| formula | symmetry | theory | result |
|---|---|---|---|
| Ni2Ge3O8 | C2/m | r2SCAN+U | cell volume 265.7 Å³; number of formula units Z 2; volume per atom 10.22 Å³ |
| ordered Si0.125Ge0.875 | Pmm2 | DFT-LDA | volume of the conventional unit cell (16 atoms) 343.7 Å³ |
| nickel lead silicide (Ni5PbSi) | P4/mmm | TM | unit-cell volume (7 atoms) 88.72 Å³ |
| lithium bismuth palladium oxide (Li8Bi2PdO10) | C2/m | r²SCAN | conventional cell volume 432.6 Å³; number of formula units Z 2; volume per atom 10.30 Å³ |
| Ac2AgSbSe5 | Pnma | r2SCAN+rVV10 | volume of the unit cell 987.5 Å³; number of formula units Z 4 |
| BaBiO(AsO4) | C2/m | r²SCAN | unit cell volume (32 atoms) 508.8 Å³; volume per atom 15.90 Å³ |
| HfGeN2O | I4mm | r²SCAN | unit cell volume (Z = 2) 151.5 Å³ |
| yttrium tin telluride (Y2SnTe4) | Cm | PET-OMat-S (machine-learned potential) | volume of the unit cell (14 atoms) 496.9 Å³ |
| LaHoSeS2 | Pnma | GGA-PBE | cell volume 606.8 Å³; number of formula units Z 4 |
| rubidium cerium sulfide (RbCeS2) | R-3m | SOGGA11 | unit cell volume (hexagonal axes, Z = 3) 382.8 Å³ |
| Na2ZnSnO4 | P-1 | DFT-LDA | unit-cell volume 262.7 Å³; number of atoms in the cell 24; volume per atom 10.94 Å³ |
| Mo-Pt-Rh compound Mo6PtRh | Pm-3 | BEEF-vdW | unit cell volume (Z = 1) 125.6 Å³; volume per atom 15.69 Å³ |
| Pd2Pt2GeSi | P-6m2 | DFT-LDA | unit cell volume 84.80 Å³; number of atoms in the cell 6; volume per atom 14.13 Å³ |
| RhBi2 | P-1 | r2SCAN+rVV10 | unit-cell volume (Z = 4) 306.0 Å³ |
| scandium orthoniobate | P21 | SevenNet-l3i5 (machine-learned potential) | unit cell volume 135.7 Å³; number of atoms in the cell 12 |
| CaZnTa2N2O4 | I-42m | GGA-PBEsol | unit-cell volume 233.4 Å³; number of atoms in the cell 20 |